LC-ωPBE gives rhombohedral Ga3Al2P4N (space group R3m, No. 160) a volume of 18 Å³/atom. r²SCAN+rVV10 gives NbIr(101) on top of Sr2Sn(100) (remark: this method failed a lab check: work of separation) a work of separation of 1.70 J/m². rev-vdW-DF2 predicts that trigonal ReF6 (rhenium hexafluoride) (space group P-31m, No. 162) has a calculated VBM–CBM gap of 0.0 eV. r²SCAN+rVV10 and r²SCAN gives InGaAlSb3 (space group Imm2) a highest electromechanical coupling k² in the thickness-shear mode of 0.4 %, a thin-film piezo coefficient e31f (max.) of 0.14 C m⁻² and a largest piezoelectric energy harvesting (PEH) figure of merit of 0.1 GPa. r²SCAN gives TiNiRhGe (space group I-4m2) a slope of ln(magnetic moment) vs. ln(volume) of 0.51 and a bulk modulus (K) of 199 GPa. r²SCAN gives the (100) tetragonal Ni3Pt surface (space group P4/mmm, No. 123) (terminated by half a layer of Ni over NiPt) an outward relaxation of surface Ni atoms relative to the slab center of -0.21 angstrom. HSE predicts that rhombohedral CsPb2PuO6 (space group R3, No. 146) has a calculated min. direct gap of 2.48 eV. r²SCAN gives hexagonal YbPdIn (space group P-62m, No. 189) a G-modulus of 26.7 GPa, a Young modulus of 71.9 GPa, a ν of 0.35, a ρ_calc of 10 g cm⁻³, a bulk modulus (K) of 78.5 GPa and a universal elastic anisotropy (A_U) of 0.84. r²SCAN gives triclinic La2AgAuO4 (space group P-1, No. 2) (uniaxially strained by +1% along [010]) a CBM effective mass of 0.62 mₑ. r²SCAN+rVV10 gives a sheet of CdSn2S3 (space group Imm2) (1 layer) (remark: doubtful: it relaxed to a cell whose proportions differ from the given one's by over 8%) a cleavage energy E_cl of 0.3 J/m². DD-RSH-CAM predicts that LaErSc2O6 (space group Pmc21) (remark: 4f levels left out) has an offset of the lowest direct gap above the band gap calculated with DD-RSH-CAM of 0.00 eV. HSE gives the Pb_Al defect (14-fold site) in monoclinic LuMn4Al8 (space group C2/m, No. 12) (on 1 of 16 sublattice sites) an energy of substitution of 1.7 eV. r²SCAN predicts that CaMg3Ni2 (space group P6/mmm) has a worst-axis ρ_0λ of 16.6 ×10⁻¹⁶ Ω m². r²SCAN predicts that tetragonal LaPdAuGa2 (space group P4/nmm, No. 129) (remark: metallic, and in good metals electrons carry most of the heat) has a K/μ of 4.12, a v_l of 3.79 km/s, a v_t of 1.62 km/s, a mean sound velocity v_m of 1.83 km/s, a Debye temperature of 200 K and a minimum lattice thermal conductivity κ_min of 0.53 W m⁻¹ K⁻¹. r²SCAN+rVV10 gives tetragonal Cs4InBr5 (space group I4, No. 79) an effective mass of electrons in the (001) plane of 18 mₑ and a m_e* along c of 0.25 mₑ. r²SCAN + SOC gives electrons in Zn3In2Te6 (space group R3) a thermopower S with 1e+18 carriers/cm³ at 600 K of -389 μV/K, a thermopower S with 1e+19 carriers/cm³ at 600 K of -220 μV/K, a thermopower S with 1e+20 carriers/cm³ at 600 K of -161 μV/K and a thermopower S with 1e+21 carriers/cm³ at 600 K of -88 μV/K. r²SCAN gives tetragonal Sr2Pd4Sn3Bi (space group P-4m2, No. 115) an imaginary part of the interband dielectric function at 0.5 eV of 57, an imaginary part of the interband dielectric function at 0.75 eV of 50, an imaginary part of the interband dielectric function at 1 eV of 42, an imaginary part of the interband dielectric function at 1.25 eV of 24, an imaginary part of the interband dielectric function at 1.5 eV of 14 and an imaginary part of the interband dielectric function at 2 eV of 8.1. r²SCAN+rVV10 gives a neutral As interstitial in HfZrTiPdNi3As4 (space group P1) (33-atom cell, from the pure elements) an E_f of 2.0 eV. r²SCAN gives orthorhombic Sc2FeGe2 (space group Pbam, No. 55) a G-modulus of 68.6 GPa, a Young modulus of 168 GPa, a ν of 0.22, a ρ_calc of 5.55 g cm⁻³, a bulk modulus (K) of 99.0 GPa and a universal elastic anisotropy (A_U) of 0.40. r²SCAN gives hexagonal TiAs (titanium arsenide) (space group P63/mmc, No. 194) (uniaxially strained by +3% along [11-20]) an electronic density of states near the Fermi level (within about 0.2 eV) of 0.480 states/eV per atom, a strain energy per atom of 7.377 meV atom⁻¹ and a uniaxial stress (tension positive) of 4.525 GPa. r²SCAN gives tetragonal Ca2Cu6Sb5 (space group I4/mmm, No. 139) a reflectance at 450 nm of 52 %, a reflectance at 550 nm of 51 %, a reflectance at 633 nm of 49 % and a reflectance at 650 nm of 48 %. PBEsol+SOC gives trigonal Ru2CoCu5 (space group P3m1, No. 156) an electronic density of states near the Fermi level (within about 0.2 eV) of 0.914 states/eV per atom, a maximum spin magnetic moment on a single atom of 1.307 μ_B and a maximum absolute m_orb over all atomic sites of 0.075 μ_B. r²SCAN gives Fe4SnAs12 (space group Im-3) a Fermi-level DOS projected onto Fe 3d orbitals (per eV per Fe atom) of 0.44, a Fermi-level DOS projected onto Sn 5s orbitals (per eV per Sn atom) of 0.073, a Fermi-level DOS projected onto Sn 5p orbitals (per eV per Sn atom) of 0.23, a Fermi-level DOS projected onto As 4s orbitals (per eV per As atom) of 0.017 and a Fermi-level DOS projected onto As 4p orbitals (per eV per As atom) of 0.11. r²SCAN predicts that the (011) surface of ZnSO4·H2O (space group C2/c) (ending in O over 2 O) has an outward relaxation of surface O atoms relative to the slab center of -0.10 angstrom.